Crystal; Symmetry; Functional; Remark; Result
SrPdBr5; C2/c; r2SCAN+rVV10; -; "volume of the unit cell 864.1 Å³; number of atoms in the cell 28"
trigonal MnAu₄; P-3m1; DFT-r2SCAN; -; "volume of the unit cell 86.05 Å³; number of formula units Z 1"
trigonal Al₄Se₃S; P3m1; r2SCAN+D3(BJ); -; "volume of the unit cell (8 atoms) 192.1 Å³; volume per atom 24.02 Å³"
monoclinic GaSeBr; P2₁/m; SevenNet-0+D3(BJ) (machine-learned potential); doubtful: it relaxed to a cell whose proportions differ from the given one's by over 8%; volume of the unit cell (Z = 2) 167.8 Å³
monoclinic LuCoGaO₄; Cm; DFT-r2SCAN; -; volume of the unit cell (14 atoms) 166.8 Å³
orthorhombic Ti₂Zn₅Si; Pbam; MACE-MPA-0 (machine-learned potential); -; "volume of the unit cell 233.2 Å³; number of atoms in the cell 16; volume per atom 14.58 Å³"
L21 Rh₂MnSn; -; DFT-PBEsol; -; "volume of the unit cell 237.4 Å³; number of atoms in the cell 16"
tetragonal LaSF; P4/nmm; PET-OMAD-S (machine-learned potential); -; "volume of the unit cell 113.6 Å³; number of formula units Z 2"
monoclinic PbCdOCl₂; P2₁/c; DFT-r2SCAN; -; volume of the unit cell (20 atoms) 459.4 Å³
orthorhombic Tb₂CrSbO₇; Imma; r2SCAN+U; -; "volume of the unit cell 532.8 Å³; number of formula units Z 4; volume per atom 12.11 Å³"
monoclinic BaBiBS₄; P2₁/m; DFT-r2SCAN; -; "volume of the unit cell 325.9 Å³; number of atoms in the cell 14; volume per atom 23.28 Å³"
orthorhombic YPd; Cmcm; DFT-HSE06; -; volume of the unit cell (Z = 4) 179.7 Å³
monoclinic CaLa₅; C2/m; DFT-PBEsol; -; volume of the unit cell (Z = 2) 422.3 Å³
Zr2ONCl2; R3m; rev-vdW-DF2; -; "volume of the unit cell (hexagonal axes, 18 atoms) 313.6 Å³; volume per atom 17.42 Å³"
monoclinic Cu₈Li₅Zn; C2/m; DFT-r2SCAN; -; volume of the unit cell (Z = 2) 337.8 Å³
orthorhombic CuScZrSe₄; Imma; DFT-r2SCAN; -; "volume of the unit cell (28 atoms) 652.1 Å³; volume per atom 23.29 Å³"
Sn2PbGe8Si3; Cm; GFN1-xTB (tight binding); -; "volume of the unit cell 718.7 Å³; number of formula units Z 2; volume per atom 25.67 Å³"
alpha-GaGeTe; -; r2SCAN+rVV10; -; "volume of the unit cell (hexagonal axes) 498.2 Å³; number of atoms in the cell 18"
WSSe; P2/m; rev-vdW-DF2; -; "volume of the unit cell 115.6 Å³; number of atoms in the cell 6"
hexagonal Ba₃Ca₂(PO₄)₃F; P6₃/m; DFT-r2SCAN; -; volume of the unit cell (Z = 2) 624.1 Å³
orthorhombic Rh₃AgB₄; Pmm2; PET-OMAD-S (machine-learned potential); doubtful: it relaxed to a cell whose proportions differ from the given one's by over 8%; volume of the unit cell (8 atoms) 82.65 Å³
rhombohedral PbTiO₃; R-3; DFT-r2SCAN; -; "volume of the unit cell (hexagonal axes) 490.8 Å³; number of atoms in the cell 30"
orthorhombic TaWTcC₂N; Amm2; DFT-r2SCAN; -; volume of the unit cell (Z = 2) 124.0 Å³
monoclinic SrCaP₄; C2; DFT-PBEsol; -; volume of the unit cell (12 atoms) 254.8 Å³
cubic Mg₃MnNi₂; Fd-3m; DFT-r2SCAN; -; "volume of the unit cell 1504 Å³; number of atoms in the cell 96"
monoclinic Y₂Th₃Pa₂Ge₂Si₁₁; Pm; DFT-r2SCAN; -; "volume of the unit cell 405.2 Å³; number of formula units Z 1"
Ba3In2TeO9; Immm; DFT-r2SCAN; -; "volume of the unit cell (Z = 4) 871.8 Å³; volume per atom 14.53 Å³"
tetragonal Y₂Au₂Bi; P4/mbm; SevenNet-l3i5 (machine-learned potential); -; volume of the unit cell (10 atoms) 248.8 Å³
trigonal In₂AlAs₂Sb; P3m1; DFT-PBEsol; -; volume of the unit cell (Z = 1) 170.7 Å³
tetragonal V₆CrFe; P4/mmm; DFT-r2SCAN; -; "volume of the unit cell 99.34 Å³; number of atoms in the cell 8"
Ti6C3S2; C2/m; DFT-r2SCAN; -; volume of the unit cell (22 atoms) 290.3 Å³
orthorhombic PbF₂; P2₁2₁2₁; DFT-PBEsol; -; "volume of the unit cell 212.5 Å³; number of formula units Z 4"